With r2SCAN+rVV10, we obtain for triclinic Nb₂Se₉ (P-1, triclinic) a volume of the conventional unit cell (Z = 2) of 571.1 Å³.

With r2SCAN+rVV10, we obtain for La3SiSb (Cmmm) a cell volume V of 614.8 Å³, a number of atoms in the cell of 20 and a volume per atom of 30.74 Å³.

Calculations on monoclinic Ge₄MoW (C2/m, monoclinic) with r2SCAN yield a cell volume V of 180.6 Å³ and a number of formula units Z of 2.

Calculations on LiMgBO3 (P-1) with r2SCAN yield a unit cell volume (Z = 2) of 113.9 Å³.

Calculations on trigonal CoO₆Pd₂ (P-31m, trigonal) with r2SCAN+U+rVV10 yield a conventional cell volume of 97.02 Å³ and a number of formula units Z of 1.

Calculations on tetragonal Hf₃IrRu₂ (P4/mmm, tetragonal) with PET-OMat-S (machine-learned potential) yield a unit cell volume of 103.4 Å³ and a number of atoms in the cell of 6.

Calculations on Hf2OsAl3 (P63/mmc) with HSE06 yield a cell volume V of 200.2 Å³, a number of atoms in the cell of 12 and a volume per atom of 16.69 Å³.

With MACE-MPA-0 (machine-learned potential), we obtain for monoclinic AlGa₂P₃ (Cm, monoclinic) a cell volume (Z = 4) of 503.1 Å³.

With PBEsol, we obtain for monoclinic Al₇N₈Sc (Cm, monoclinic) a conventional cell volume of 348.8 Å³ and a number of atoms in the cell of 32.

With PBEsol, we obtain for Ta (Fm-3m) a unit-cell volume (4 atoms) of 72.85 Å³.

Calculations on δ-TiH2 (Fm-3m) with PBE yield a volume of the conventional unit cell of 86.38 Å³ and a number of formula units Z of 4.

Calculations on tetragonal AgLiSc₂Se₄ (I-4, tetragonal) with r2SCANh yield a cell volume of 431.2 Å³ and a number of formula units Z of 2.

Calculations on hexagonal AgLi₅ (P-62m, hexagonal) with PBEsol yield a cell volume V of 103.4 Å³ and a number of atoms in the cell of 6.

Calculations on trigonal CaO₇W₂ (P312, trigonal) with HSE06 yield a cell volume V (Z = 1) of 232.8 Å³.

With PBE+D3(BJ), we obtain for LaZrBr2 (R3m) a volume of the conventional unit cell (hexagonal axes, Z = 3) of 345.9 Å³ and a volume per atom of 28.82 Å³.

With LDA, we obtain for MgLa3Y2 (P4/mmm) a volume of the unit cell of 189.3 Å³, a number of formula units Z of 1 and a volume per atom of 31.55 Å³.

Calculations on tetragonal aluminium vanadate (AlVO₄) (I-4m2, tetragonal) with LDA yield a unit cell volume of 117.9 Å³, a number of formula units Z of 2 and a volume per atom of 9.827 Å³.

Calculations on hexagonal Ge₂Mg₃PtSi₃ (P-62m, hexagonal) with PET-OMAD-S (machine-learned potential) yield a cell volume of 152.7 Å³ and a number of atoms in the cell of 9.

Calculations on orthorhombic GePt₂Si (Pmn2₁, orthorhombic) with LDA yield a unit cell volume of 122.9 Å³, a number of formula units Z of 2 and a volume per atom of 15.36 Å³.

Calculations on monoclinic SSb₄Se₅ (C2/m, monoclinic) with PBEsol yield a unit-cell volume of 548.1 Å³ and a number of formula units Z of 2.

With r2SCAN+rVV10, we obtain for cubic OSb (Pm-3m, cubic) a conventional cell volume of 98.51 Å³ and a number of formula units Z of 3.

Calculations on tetragonal LaNaOSe (P4/nmm, tetragonal) with SevenNet-l3i5 (machine-learned potential) yield a volume of the unit cell of 171.2 Å³ and a number of formula units Z of 2.

Calculations on hexagonal MgS₂Zr (P6₃/mmc, hexagonal) with r2SCAN yield a volume of the conventional unit cell (8 atoms) of 141.6 Å³.

Calculations on Sr2SnS4 (Ama2) with MACE-MPA-0 (machine-learned potential) yield a unit cell volume of 772.8 Å³, a number of atoms in the cell of 28 and a volume per atom of 27.60 Å³.